First-principles data

When AcRuSiH [P4/nmm] is calculated with r²SCAN, the actinium electric field gradient (V$_{zz}$) is -12.9 ×10²¹ V/m², the asymmetry parameter η of the Ac EFG tensor is 0.00, the ruthenium electric field gradient (V$_{zz}$) is 8.58 ×10²¹ V/m², the asymmetry parameter η of the Ru EFG tensor is 0.00, the modulus of the ruthenium nuclear quadrupole coupling e²Qq/h is 95.4 MHz and the maximum ruthenium nuclear quadrupole resonance (NQR) frequency is 28.6 MHz.
When Na$_{2}$Cd$_{2}$TeO$_{6}$ [#12] is calculated with r²SCAN, the sodium electric field gradient (V$_{zz}$) is -0.89 ×10²¹ V/m², the asymmetry parameter η of the Na EFG tensor is 0.46, the modulus of the sodium nuclear quadrupole coupling e²Qq/h is 2.24 MHz, the maximum sodium nuclear quadrupole resonance (NQR) frequency is 1.16 MHz, the cadmium electric field gradient (V$_{zz}$) is 8.91 ×10²¹ V/m² and the asymmetry parameter η of the Cd EFG tensor is 0.17.
We ran r2SCAN+rVV10 on Na$_{3}$Ag$_{2}$Br$_{5}$ (sodium silver bromide) [#139] and found that its silver electric field gradient (V$_{zz}$) is -0.52 ×10²¹ V/m² and its asymmetry parameter η of the Ag EFG tensor is 0.00.
We ran r2SCAN+rVV10 on Ba2RhZn [P63/mmc] and found that its zinc electric field gradient (V$_{zz}$) is 8.18 ×10²¹ V/m², its asymmetry parameter η of the Zn EFG tensor is 0.00, its modulus of the zinc nuclear quadrupole coupling e²Qq/h is 24.1 MHz and its maximum zinc nuclear quadrupole resonance (NQR) frequency is 7.24 MHz.
When C$_{16}$H$_{18}$O$_{8}$Zn [#5] is calculated with r2SCAN+rVV10, the zinc electric field gradient (V$_{zz}$) is 6.82 ×10²¹ V/m², the asymmetry parameter η of the Zn EFG tensor is 0.10, the modulus of the zinc nuclear quadrupole coupling e²Qq/h is 20.1 MHz and the maximum zinc nuclear quadrupole resonance (NQR) frequency is 6.03 MHz.
We ran r2SCAN+rVV10 on NH$_{4}$NaS [#166] and found that its sodium electric field gradient (V$_{zz}$) is -0.026 ×10²¹ V/m², its asymmetry parameter η of the Na EFG tensor is 0.00, its modulus of the sodium nuclear quadrupole coupling e²Qq/h is 0.066 MHz, its maximum sodium nuclear quadrupole resonance (NQR) frequency is 0.033 MHz, its nitrogen electric field gradient (V$_{zz}$) is 0.87 ×10²¹ V/m² and its asymmetry parameter η of the N EFG tensor is 0.00.
When Li$_{6}$O(PO$_{4}$)Cl [#216] is calculated with r²SCAN, the lithium electric field gradient (V$_{zz}$) is 0.30 ×10²¹ V/m², the asymmetry parameter η of the Li EFG tensor is 0.80, the modulus of the lithium nuclear quadrupole coupling e²Qq/h is 0.293 MHz, the maximum lithium nuclear quadrupole resonance (NQR) frequency is 0.161 MHz, the phosphorus electric field gradient (V$_{zz}$) is 0.00 ×10²¹ V/m² and the chlorine electric field gradient (V$_{zz}$) is 0.00 ×10²¹ V/m².
When Rb$_{4}$CuCo$_{2}$O$_{7}$ (rubidium copper cobalt oxide) [#2] is calculated with r2SCAN+U, the copper electric field gradient (V$_{zz}$) is -3.69 ×10²¹ V/m², the asymmetry parameter η of the Cu EFG tensor is 0.05, the modulus of the copper nuclear quadrupole coupling e²Qq/h is 19.6 MHz, the maximum copper nuclear quadrupole resonance (NQR) frequency is 9.83 MHz, the cobalt electric field gradient (V$_{zz}$) is -7.26 ×10²¹ V/m² and the asymmetry parameter η of the Co EFG tensor is 0.29.
When Ca$_{2}$Ga$_{3}$Ge (calcium gallium germanide) [#8] is calculated with r²SCAN, the germanium electric field gradient (V$_{zz}$) is 5.39 ×10²¹ V/m², the asymmetry parameter η of the Ge EFG tensor is 0.62, the modulus of the germanium nuclear quadrupole coupling e²Qq/h is 25.5 MHz and the maximum germanium nuclear quadrupole resonance (NQR) frequency is 4.12 MHz.
We ran r²SCAN on Rb$_{2}$ZrF$_{6}$ (rubidium zirconium fluoride) [#63] and found that its rubidium electric field gradient (V$_{zz}$) is 2.06 ×10²¹ V/m², its asymmetry parameter η of the Rb EFG tensor is 0.31, its modulus of the rubidium nuclear quadrupole coupling e²Qq/h is 6.65 MHz, its maximum rubidium nuclear quadrupole resonance (NQR) frequency is 3.38 MHz, its zirconium electric field gradient (V$_{zz}$) is -9.05 ×10²¹ V/m² and its asymmetry parameter η of the Zr EFG tensor is 0.83.
We ran r2SCAN+rVV10 on CsHgPaBr$_{6}$ (cesium mercury protactinium bromide) [#163] and found that its bromine electric field gradient (V$_{zz}$) is 7.91 ×10²¹ V/m², its asymmetry parameter η of the Br EFG tensor is 0.79, its modulus of the bromine nuclear quadrupole coupling e²Qq/h is 59.0 MHz and its maximum bromine nuclear quadrupole resonance (NQR) frequency is 32.4 MHz.
We ran r2SCAN+U on Al$_{2}$MoF$_{9}$ (aluminum molybdenum fluoride) [#164] and found that its aluminum electric field gradient (V$_{zz}$) is 0.123 ×10²¹ V/m², its asymmetry parameter η of the Al EFG tensor is 0.00, its modulus of the aluminum nuclear quadrupole coupling e²Qq/h is 0.435 MHz, its maximum aluminum nuclear quadrupole resonance (NQR) frequency is 0.130 MHz, its molybdenum electric field gradient (V$_{zz}$) is -2.21 ×10²¹ V/m² and its asymmetry parameter η of the Mo EFG tensor is 0.00.
We ran r²SCAN on AuPO4 [C2/c] and found that its phosphorus electric field gradient (V$_{zz}$) is 0.64 ×10²¹ V/m² and its asymmetry parameter η of the P EFG tensor is 0.92.
When the Y-Nb-Rh-Ga compound Y$_{2}$NbRh$_{5}$Ga$_{2}$ [#127] is calculated with r²SCAN, the gallium electric field gradient (V$_{zz}$) is -2.53 ×10²¹ V/m², the asymmetry parameter η of the Ga EFG tensor is 0.70, the modulus of the gallium nuclear quadrupole coupling e²Qq/h is 10.5 MHz and the maximum gallium nuclear quadrupole resonance (NQR) frequency is 5.65 MHz.
When Ni$_{6}$Sb$_{2}$P [#189] is calculated with r²SCAN, the antimony electric field gradient (V$_{zz}$) is 10.8 ×10²¹ V/m², the asymmetry parameter η of the Sb EFG tensor is 0.00, the modulus of the antimony nuclear quadrupole coupling e²Qq/h is 142 MHz, the maximum antimony nuclear quadrupole resonance (NQR) frequency is 42.7 MHz, the phosphorus electric field gradient (V$_{zz}$) is -1.08 ×10²¹ V/m² and the asymmetry parameter η of the P EFG tensor is 0.00.
We ran r²SCAN on Li2MgUS4 [P2/m] and found that its magnesium electric field gradient (V$_{zz}$) is 0.143 ×10²¹ V/m², its asymmetry parameter η of the Mg EFG tensor is 0.64, its modulus of the magnesium nuclear quadrupole coupling e²Qq/h is 0.688 MHz and its maximum magnesium nuclear quadrupole resonance (NQR) frequency is 0.193 MHz.
When the La-Zn-Al compound LaZn$_{2}$Al$_{6}$ [#123] is calculated with r²SCAN, the lanthanum electric field gradient (V$_{zz}$) is 4.68 ×10²¹ V/m², the asymmetry parameter η of the La EFG tensor is 0.00, the modulus of the lanthanum nuclear quadrupole coupling e²Qq/h is 23.3 MHz, the maximum lanthanum nuclear quadrupole resonance (NQR) frequency is 4.99 MHz, the zinc electric field gradient (V$_{zz}$) is -1.19 ×10²¹ V/m² and the asymmetry parameter η of the Zn EFG tensor is 0.00.
When Y$_{3}$Mg$_{3}$PdCuZn [#174] is calculated with r²SCAN, the palladium electric field gradient (V$_{zz}$) is 9.41 ×10²¹ V/m², the asymmetry parameter η of the Pd EFG tensor is 0.00, the modulus of the palladium nuclear quadrupole coupling e²Qq/h is 150 MHz, the maximum palladium nuclear quadrupole resonance (NQR) frequency is 45.1 MHz, the copper electric field gradient (V$_{zz}$) is 0.93 ×10²¹ V/m² and the asymmetry parameter η of the Cu EFG tensor is 0.00.
We ran r²SCAN on Ti$_{3}$CoN (titanium cobalt nitride) [#63] and found that its cobalt electric field gradient (V$_{zz}$) is 5.71 ×10²¹ V/m², its asymmetry parameter η of the Co EFG tensor is 0.80, its modulus of the cobalt nuclear quadrupole coupling e²Qq/h is 58.0 MHz, its maximum cobalt nuclear quadrupole resonance (NQR) frequency is 11.6 MHz, its nitrogen electric field gradient (V$_{zz}$) is -0.38 ×10²¹ V/m² and its asymmetry parameter η of the N EFG tensor is 0.61.
We ran r²SCAN on Cs2RbRhF6 [Fm-3m] and found that its cesium electric field gradient (V$_{zz}$) is 0.00 ×10²¹ V/m², its rubidium electric field gradient (V$_{zz}$) is 0.00 ×10²¹ V/m², its rhodium electric field gradient (V$_{zz}$) is 0.00 ×10²¹ V/m², its fluorine electric field gradient (V$_{zz}$) is 13.3 ×10²¹ V/m² and its asymmetry parameter η of the F EFG tensor is 0.00.
We ran r²SCAN on Bi$_{6}$O$_{8}$F [#148] and found that its bismuth electric field gradient (V$_{zz}$) is -28.7 ×10²¹ V/m², its asymmetry parameter η of the Bi EFG tensor is 0.22, its modulus of the bismuth nuclear quadrupole coupling e²Qq/h is 293 MHz, its maximum bismuth nuclear quadrupole resonance (NQR) frequency is 48.6 MHz, its fluorine electric field gradient (V$_{zz}$) is 0.04 ×10²¹ V/m² and its asymmetry parameter η of the F EFG tensor is 0.00.
When C$_{6}$H$_{5}$N$_{3}$O [#14] is calculated with r2SCAN+rVV10, the oxygen electric field gradient (V$_{zz}$) is -12.5 ×10²¹ V/m², the asymmetry parameter η of the O EFG tensor is 0.76, the modulus of the oxygen nuclear quadrupole coupling e²Qq/h is 7.73 MHz and the maximum oxygen nuclear quadrupole resonance (NQR) frequency is 2.13 MHz.
We ran r²SCAN on MgMn₂AuN [P4/mmm, #123] and found that its magnesium electric field gradient (V$_{zz}$) is -2.12 ×10²¹ V/m², its asymmetry parameter η of the Mg EFG tensor is 0.00, its modulus of the magnesium nuclear quadrupole coupling e²Qq/h is 10.2 MHz, its maximum magnesium nuclear quadrupole resonance (NQR) frequency is 3.06 MHz, its manganese electric field gradient (V$_{zz}$) is -9.21 ×10²¹ V/m² and its asymmetry parameter η of the Mn EFG tensor is 0.24.
When SrPb$_{2}$PtO$_{6}$ (strontium lead platinum oxide) [#14] is calculated with r²SCAN, the strontium electric field gradient (V$_{zz}$) is -11.4 ×10²¹ V/m², the asymmetry parameter η of the Sr EFG tensor is 0.42, the modulus of the strontium nuclear quadrupole coupling e²Qq/h is 84.1 MHz, the maximum strontium nuclear quadrupole resonance (NQR) frequency is 13.8 MHz, the lead electric field gradient (V$_{zz}$) is -7.82 ×10²¹ V/m² and the asymmetry parameter η of the Pb EFG tensor is 0.96.
When Ag$_{2}$BiCuF$_{8}$ (silver bismuth copper fluoride) [#2] is calculated with r2SCAN+U, the copper electric field gradient (V$_{zz}$) is -15.8 ×10²¹ V/m², the asymmetry parameter η of the Cu EFG tensor is 0.09, the modulus of the copper nuclear quadrupole coupling e²Qq/h is 84.1 MHz and the maximum copper nuclear quadrupole resonance (NQR) frequency is 42.1 MHz.
We ran r2SCAN+rVV10 on SrAu$_{2}$GeSe$_{4}$ [#23] and found that its strontium electric field gradient (V$_{zz}$) is -5.34 ×10²¹ V/m², its asymmetry parameter η of the Sr EFG tensor is 0.32, its modulus of the strontium nuclear quadrupole coupling e²Qq/h is 39.4 MHz, its maximum strontium nuclear quadrupole resonance (NQR) frequency is 6.51 MHz and its germanium electric field gradient (V$_{zz}$) is 0.52 ×10²¹ V/m².
We ran r²SCAN on CeNi$_{5}$B$_{2}$ (cerium nickel boride) [#71] and found that its boron electric field gradient (V$_{zz}$) is 0.47 ×10²¹ V/m², its asymmetry parameter η of the B EFG tensor is 0.35, its modulus of the boron nuclear quadrupole coupling e²Qq/h is 0.463 MHz and its maximum boron nuclear quadrupole resonance (NQR) frequency is 0.236 MHz.
We ran r2SCAN+rVV10 on hexagonal GeSb$_{2}$Te$_{4}$ [#166] and found that its germanium electric field gradient (V$_{zz}$) is 0.54 ×10²¹ V/m², its asymmetry parameter η of the Ge EFG tensor is 0.00, its modulus of the germanium nuclear quadrupole coupling e²Qq/h is 2.55 MHz and its maximum germanium nuclear quadrupole resonance (NQR) frequency is 0.425 MHz.
When C9H7FeO4 [P-1] is calculated with r2SCAN+rVV10, the iron electric field gradient (V$_{zz}$) is 8.92 ×10²¹ V/m² and the asymmetry parameter η of the Fe EFG tensor is 0.93.
We ran r²SCAN on Ti$_{3}$NiAl$_{3}$Si$_{2}$ (titanium nickel aluminum silicide) [#189] and found that its silicon electric field gradient (V$_{zz}$) is -1.39 ×10²¹ V/m² and its asymmetry parameter η of the Si EFG tensor is 0.00.
When YPdP [Pnma] is calculated with r²SCAN, the yttrium electric field gradient (V$_{zz}$) is 1.95 ×10²¹ V/m², the asymmetry parameter η of the Y EFG tensor is 0.39, the phosphorus electric field gradient (V$_{zz}$) is 5.06 ×10²¹ V/m² and the asymmetry parameter η of the P EFG tensor is 0.39.
When the Sc-Ga-Sn compound Sc$_{2}$Ga$_{3}$Sn$_{3}$ [#47] is calculated with r²SCAN, the scandium electric field gradient (V$_{zz}$) is -0.38 ×10²¹ V/m², the asymmetry parameter η of the Sc EFG tensor is 0.74, the modulus of the scandium nuclear quadrupole coupling e²Qq/h is 2.02 MHz and the maximum scandium nuclear quadrupole resonance (NQR) frequency is 0.407 MHz.